## Ba4InO (Cmcm, #63)
r2SCAN+rVV10 results
5p orbital population per Ba atom (occupied states): 5.9
normalized first moment of the occupied Ba 5p projected density of states about E_F: -14.35 eV
5s orbital population per In atom (occupied states): 1.6
normalized first moment of the occupied In 5s projected density of states about E_F: -4.73 eV
5p orbital population per In atom (occupied states): 3.5
normalized first moment of the occupied In 5p projected density of states about E_F: -0.70 eV